Ge₃TeSe₂ in P3m1, no. 156; Boltzmann equation in r2SCAN+rVV10; off-diagonal share of the lattice thermal conductivity at 300 K from r2SCAN Boltzmann transport: 10.13 %; lattice thermal conductivity anisotropy ratio κ_max/κ_min at 300 K (BTE, r2SCAN): 2.07; lattice thermal conductivity along the least conductive direction at 300 K (dispersion-corrected r2SCAN): 1.23 W/mK; mode-averaged phonon linewidth normalized by frequency at 300 K in r2SCAN with van der Waals corrections: 3.0 %; Tr(κL)/3 at 300 K from DFT (r2SCAN) and the Boltzmann transport equation: 2.11 W/mK
samarium orthovanadate (SmVO₄) in I4₁/amd, no. 141; Boltzmann equation in r2SCAN; off-diagonal share of the lattice thermal conductivity at 300 K from r2SCAN Boltzmann transport: 3.43 %; lattice thermal conductivity anisotropy ratio κ_max/κ_min at 300 K (BTE, r2SCAN): 1.27; lattice thermal conductivity along the least conductive direction at 300 K (r2SCAN): 8.20 W/mK; average phonon broadening relative to mode frequency at 300 K from the BTE with the r2SCAN functional: 1.95 %; Tr(κL)/3 at 300 K from DFT (r2SCAN) and the Boltzmann transport equation: 8.95 W/mK
MgGeTeO₆ in P3̄1c, no. 163; Boltzmann equation in r2SCAN; off-diagonal share of the lattice thermal conductivity at 300 K from r2SCAN Boltzmann transport: 3.25 %; lattice thermal conductivity anisotropy ratio κ_max/κ_min at 300 K (BTE, r2SCAN): 2.31; worst-direction phonon thermal conductivity kph at 300 K (Boltzmann transport, r2SCAN): 6.31 W/mK; average phonon broadening relative to mode frequency at 300 K from the BTE with the r2SCAN functional: 1.18 %; lattice thermal conductivity (κxx + κyy + κzz)/3 at 300 K in r2SCAN: 11.8 W/mK
ScInO3 in P63cm; Boltzmann equation in r2SCAN; off-diagonal share of the lattice thermal conductivity at 300 K from r2SCAN Boltzmann transport: 24.97 %; lattice thermal conductivity anisotropy ratio κ_max/κ_min at 300 K (BTE, r2SCAN): 1.63; worst-direction phonon thermal conductivity kph at 300 K (Boltzmann transport, r2SCAN): 2.25 W/mK; average phonon broadening relative to mode frequency at 300 K from the BTE with the r2SCAN functional: 5.09 %; lattice thermal conductivity (κxx + κyy + κzz)/3 at 300 K in r2SCAN: 2.7 W/mK